Formula	Space group	System	Method	Result
HfZr2CrC4	P-1	C2/m order	DFT (PBEsol)	atomic volume 11.5 A^3/atom
orthorhombic Cl₆Cs₄Pu	Cmce, no. 64	-	r²SCAN+U	energy above hull (E_hull) 5 meV/atom; mass density 3.87 g/cc